When the (11-20) surface plane of trigonal Mg₂YAs₂ (magnesium yttrium arsenide) (space group No. 164) (t_film = 10.7 Å) is calculated with r2SCAN, the surface energy per unit area is 0.93 J m-2.

When the tetragonal intermetallic CrMnIr₂ (1 1 1) surface (space group No. 123) (CrMnIr₂-terminated, with CrMnIr₂ beneath) is calculated with r2SCAN, the surface energy per unit area is 2.38 J m-2.